With DFT (r2SCAN), we obtain for NaCuO2 in Cmcm a total magnetic moment of 0.00 μB per formula unit.
With DFT (r2SCAN), we obtain for CaN₃₀Pm₃₀S in R3̄ (remark: 4f moments left out) a net magnetic moment per formula unit of 0.00 μB.